Simulation summary

## BiCdNaO4 [Imma]
r²SCAN results
minimum bismuth–oxygen bond distance d_min: 2.05 angstrom
minimum sodium–oxygen bond distance d_min: 2.26 angstrom
minimum cadmium–oxygen bond distance d_min: 2.29 angstrom

## Fe2LiN3Ra2 [C2/c]
r²SCAN results
minimum iron–nitrogen bond distance d_min: 1.87 angstrom
minimum lithium–nitrogen bond distance d_min: 1.97 angstrom
minimum radium–nitrogen bond distance d_min: 2.83 angstrom

## AgRhZn2 [P4/mmm]
r²SCAN results
minimum silver–zinc bond distance d_min: 2.67 angstrom
minimum rhodium–zinc bond distance d_min: 2.67 angstrom

## Cl4F2Rb2Sn [C2/m]
r2SCAN+rVV10 results
minimum tin–fluorine bond distance d_min: 1.98 angstrom
minimum tin–chlorine bond distance d_min: 2.44 angstrom
minimum rubidium–fluorine bond distance d_min: 2.79 angstrom

## YMn2Al9 [P6/mmm]
r²SCAN results
minimum manganese–aluminum bond distance d_min: 2.50 angstrom
NN Y–Y separation: 3.02 angstrom

## Bi6TiV2O16 [C2]
r²SCAN results
minimum vanadium–oxygen bond distance d_min: 1.67 angstrom
minimum titanium–oxygen bond distance d_min: 1.89 angstrom
minimum bismuth–oxygen bond distance d_min: 2.17 angstrom

## K4SrPu3O12 [Im-3m]
r²SCAN results
minimum plutonium–oxygen bond distance d_min: 1.89 angstrom
minimum strontium–oxygen bond distance d_min: 2.41 angstrom
minimum potassium–oxygen bond distance d_min: 3.04 angstrom

## CaGe2MgRh2 [P4mm]
r²SCAN results
minimum rhodium–germanium bond distance d_min: 2.48 angstrom
minimum magnesium–rhodium bond distance d_min: 2.86 angstrom
minimum calcium–germanium bond distance d_min: 2.97 angstrom